Simulation summary

InAl3N4 (space group Cm), Er on In's site
functional: r²SCAN with HSE06 band edges
remark: 4f levels left out
ε(+1/0) − E_v: 0.10 eV
E_c − ε(+1/0): 3.40 eV

YBS3 (space group P21/c), electrons
functional: HSE06 with spin–orbit coupling
maximum power factor per unit relaxation time (PF/τ) for Seebeck magnitudes ≥ 100 μV/K at 300 K: 11 ×10¹⁰ W/(m K² s)

ScZrGa (space group I4mm)
functional: AM05
density of states N(E) averaged over approximately E_F ± 0.2 eV: 0.730 states/eV per atom
mean carrier speed at the Fermi energy: 3.299 10⁵ m/s

Ir2Ca3Si3 (space group Pnma)
functional: r2SCAN meta-GGA
average partial charge on calcium by Bader partitioning: 1.36 e
average partial charge on iridium by Bader partitioning: -2.19 e
average partial charge on silicon by Bader partitioning: 0.09 e

CaB4S7 (space group Pmn21)
functional: r2SCAN meta-GGA
electron DOS effective mass: 1.2 m0
effective density of states in the conduction band at 300 K: 3.4e+19 cm⁻³
energy distance from the lowest conduction band to the next: 0.25 eV
effective mass (holes): 1.9 m0
valence band DOS mass: 4.0 m0
effective density of states in the valence band at 300 K: 2e+20 cm⁻³

LiSbO3 (space group Pnna)
functional: r2SCAN meta-GGA
electron Fröhlich coupling constant α: 1.91
large-polaron binding energy E_p (electrons): 134.9 meV
electron large-polaron effective mass: 0.626 m0
Fröhlich polaron coupling constant α_h of valence-band holes: 4.99
large hole polaron binding energy: 369.3 meV
⟨ħω_LO⟩: 69 meV

MoTaS (space group P4/nmm)
functional: r²SCAN+rVV10
V/N: 16.5 Å3/atom

TiNiTl2O6 (space group C2/m)
functional: r²SCAN+U
energy above the ground-state hull: 64 meV/atom
calculated density: 8.78 g/cm^3
energy of formation including the spin-orbit interaction: -1.598 eV atom⁻¹

Ba4TeSe3 (space group Pmmm)
functional: r²SCAN+rVV10
Ba a-axis RMS displacement at 298 K: 0.108 Å
rms displacement u_rms of Ba along [010] at T = 298 K: 0.110 Å
root-mean-square displacement of barium along the c axis at 298 K: 0.108 Å
Te a-axis RMS displacement at 298 K: 0.110 Å
rms displacement u_rms of Te along [010] at T = 298 K: 0.102 Å
root-mean-square displacement of tellurium along the c axis at 298 K: 0.107 Å

wurtzite AlN, V_{Al}–Zn_{Al} pair
functional: PBE0
remark: Zn_Al–v_Al(+1) can rearrange into a lower defect; Zn_Al–v_Al can rearrange into a lower defect
ε(+1/0) − E_v: 0.89 eV

SnCu2S3 (space group Fdd2)
functional: r2SCAN meta-GGA
Pugh's ratio B/G: 2.55
v_l: 4.90 km/s
v_t: 2.49 km/s
average speed of sound: 2.79 km/s
Debye temperature (Θ_D): 306 K
κ_ph,min: 0.75 W m-1 K-1
observed: SnCu2S3 (phase not stated): longitudinal speed of sound = 4.95 km/s (298 K, ultrasonic), Debye temperature = 218 K

Ag2B (space group Pnnm), on the lattice of Pd2B
functional: HSE06 hybrid DFT
theoretical bandgap energy: 0.00 eV